{"compound": "AlRuC", "space_group": "P2_1/m, no. 11", "method": "DFT (PBEsol)", "cell volume per atom [Å³/atom]": 12.1}
{"compound": "Cr3CoP4", "space_group": "Pm", "method": "DFT (r2SCAN)", "cell volume per atom [Å³/atom]": 13.1}